DFT results

Crystal & Space group & Method & Vibrational contribution to the free energy at 50 K [meV per atom] & Vibrational contribution to the free energy at 100 K [meV per atom] & Vibrational contribution to the free energy at 200 K [meV per atom] & Vibrational contribution to the free energy at 298 K [meV per atom] & Vibrational contribution to the free energy at 600 K [meV per atom] & Vibrational contribution to the free energy at 1000 K [meV per atom] \\
\hline
Cs$_{2}$SnN$_{6}$H$_{12}$ & P$\bar{3}$ & r²SCAN+rVV10 & 199 & 197 & 189 & 175 & 108 & -23 \\
AgLa$_{2}$P$_{2}$O & C2/m & DFT (r2SCAN) & 35 & 31 & 13 & -16 & -146 & -377 \\
Mn$_{2}$Ge$_{3}$O$_{8}$ & C2/m & r²SCAN+U & 74 & 73 & 66 & 52 & -24 & -179 \\
BaAg2VS4 & I222 & DFT (r2SCAN) & 29 & 23 & -2 & -38 & -189 & -448 \\
AlV$_{2}$Nb & Fm$\bar{3}$m & DFT (r2SCAN) & 43 & 42 & 30 & 9 & -97 & -296 \\
AlRhZrMg & F$\bar{4}$3m & DFT (r2SCAN) & 40 & 37 & 23 & -1 & -117 & -330 \\
VAlCa$_{2}$O$_{5}$ & Cm & r²SCAN+U & 69 & 68 & 61 & 46 & -35 & -198 \\
K5CuPoO2 & P4/mmm & r²SCAN+rVV10 & 30 & 24 & 0.0 & -34 & -183 & -439 \\